{"formula": "tetragonal In2STe2", "sg": "No. 109", "xc": "r²SCAN+rVV10", "valence-band separation Ev1 − Ev2 [eV]": 0.00}
{"formula": "tetragonal BeCu2SiTe4", "sg": "No. 121", "case": "at T = 600 K", "xc": "r²SCAN+rVV10", "intragrain lattice thermal conductivity along a for a grain size of 100 nm [W/(m·K)]": 3.9, "single-grain lattice thermal conductivity κl (b axis, 100 nm grain) [W/(m·K)]": 3.9, "κL ∥ c (within one 100 nm grain) [W/(m·K)]": 2.7}
{"formula": "monoclinic NiO6V2", "sg": "No. 12", "xc": "r²SCAN+U", "largest phonon frequency in the Brillouin zone [cm^-1]": 993, "highest long-wavelength LO phonon frequency ωLO [cm^-1]": 993, "arithmetic mean of the phonon frequencies [cm^-1]": 407, "Debye temperature from the first moment of the phonon density of states [K]": 780, "width of the widest forbidden frequency range between phonon bands [cm^-1]": 0, "zero-point vibrational energy (ZPVE) [meV/atom]": 75.6}
{"formula": "CaLaPd5P2", "sg": "P4/mmm", "xc": "r2SCAN", "density of states at the Fermi energy [per eV per atom]": 0.18}
{"formula": "orthorhombic BaHg4La2", "sg": "No. 71", "xc": "AM05", "density of states within about 0.2 eV of the Fermi energy [states/eV per atom]": 0.911}
{"formula": "trigonal Cd3MgS4", "sg": "No. 156", "case": "Be substitutional on Mg, 1 out of 4", "xc": "r2SCAN", "a-axis lattice constant [Å]": 4.092, "c-axis lattice parameter [Å]": 13.35, "average distance from the dopant site to its 4 nearest neighbors [Å]": 2.226, "relative change in volume per atom [%]": -2.351}
{"formula": "monoclinic F7Hg3K", "sg": "No. 12", "xc": "HSE06", "computed energy gap [eV]": 2.94}
{"formula": "tetragonal GeLa4Sb2", "sg": "No. 122", "xc": "r²SCAN+rVV10", "principal EFG component Vzz at the La site [×10²¹ V/m²]": -6.21, "EFG asymmetry parameter η at the La site": 0.80, "absolute value of eQV_zz/h at the lanthanum nucleus [MHz]": 30.9, "highest zero-field quadrupole resonance frequency of the La nuclei [MHz]": 6.18, "principal EFG component Vzz at the Ge site [×10²¹ V/m²]": 5.40, "EFG asymmetry parameter η at the Ge site": 0.00}
{"formula": "P-4m2 InGaP2(112) [zincblende (110)] on P-4m2 AlGaAs2(112) [zincblende (110)], fit 2", "xc": "r²SCAN+rVV10 with dielectric-dependent hybrid r²SCAN band edges", "remark": "not checked against measurements", "band offset VBM(InGaP2) − VBM(AlGaAs2) [eV]": -0.09, "band offset CBM(InGaP2) − CBM(AlGaAs2) [eV]": -0.05}
{"formula": "GaAl2Sb3", "sg": "Pmn21", "xc": "r2SCAN", "ΔHf [eV atom⁻¹]": -0.25}
{"formula": "C11H21N3", "sg": "Cc", "xc": "r²SCAN+rVV10", "electron effective mass me* at 3° from a [m_0]": 1.1, "effective electron mass in the b direction [m_0]": 1.5, "electron effective mass at 3° from the normal to the ab plane [m_0]": 1.7}
{"formula": "tetragonal Ag3RhSn4Sr2", "sg": "No. 115", "xc": "r2SCAN", "real permittivity ε′ at 633 nm": -8.2, "dielectric loss factor ε″ at 633 nm wavelength": 8.3}
{"formula": "Ni2.25Fe0.75Ge", "sg": "Pm-3m", "case": "random alloy", "xc": "r2SCAN", "average first-neighbour Ni–Ni interatomic distance [Å]": 2.53, "avg. NN spacing (Ni–Fe) [Å]": 2.53, "avg. NN spacing (Ni–Ge) [Å]": 2.51, "average first-neighbour Fe–Fe interatomic distance [Å]": 2.50, "avg. NN spacing (Fe–Ge) [Å]": 2.56}
{"formula": "PdSbO4", "sg": "I41md", "xc": "r2SCAN", "remark": "metallic, and in good metals electrons carry most of the heat", "ratio of bulk to shear moduli (K/G)": 2.93, "longitudinal elastic wave velocity (vl) [km s⁻¹]": 6.37, "transverse wave speed cT [km s⁻¹]": 3.09, "average speed of sound [km s⁻¹]": 3.47, "θ_Debye [K]": 457, "minimum lattice thermal conductivity [W/(m·K)]": 1.4}
{"formula": "monoclinic AsS2", "sg": "No. 5", "xc": "r²SCAN+rVV10", "As 4s electron count per atom (filled states)": 1.8, "barycentre of the filled part of the As 4s band referenced to the valence band edge Ev [eV]": -10.19, "As 4p electron count per atom (filled states)": 2.7, "S 3p electron count per atom (filled states)": 4.3, "barycentre of the filled part of the S 3p band referenced to the valence band edge Ev [eV]": -3.10}
{"formula": "YNi2Ga2", "sg": "I4/mmm", "xc": "r2SCAN", "density of states at the Fermi energy [per eV per atom]": 0.61}
{"formula": "Zn6SeSTe4", "sg": "I222", "xc": "HSE06", "computed energy gap [eV]": 1.20}
{"formula": "cubic Cu3PS4", "sg": "No. 215", "xc": "PBEsol", "minimum optical phonon frequency ω_min at the Γ point (imaginary modes negative) [cm^-1]": 74.38}
{"formula": "(010) monoclinic CdCuGaS3 surface", "sg": "No. 8", "case": "film thickness 5.7 Å", "xc": "PBEsol", "conduction band minimum below the vacuum level [eV]": 4.08}
{"formula": "triclinic MnO8P2Sr", "sg": "No. 2", "xc": "r²SCAN+U", "effective electron mass along a direction 13° from [010] [m_0]": 11, "electron effective mass at 16° from the normal to the bc plane [m_0]": 24}
{"formula": "I41md NbAs(103) on R-3m SrCN2(01-12)", "xc": "r²SCAN+rVV10", "remark": "this method failed a lab check: work of separation", "work of separation [J/m2]": 0.62}
{"formula": "orthorhombic Sb3Y", "sg": "No. 25", "xc": "r²SCAN+rVV10", "N(EF) including spin-orbit coupling [per eV per atom]": 0.05}
{"formula": "Ta3ZnN", "sg": "Cmcm", "xc": "PBEsol", "elastic Debye temperature θD [K]": 364.4}
{"formula": "orthorhombic La2O5Ti", "xc": "r2SCAN", "principal EFG component Vzz at the Ti site [×10²¹ V/m²]": -5.62, "EFG asymmetry parameter η at the Ti site": 0.18, "absolute value of eQV_zz/h at the titanium nucleus [MHz]": 33.6, "highest zero-field quadrupole resonance frequency of the Ti nuclei [MHz]": 7.17}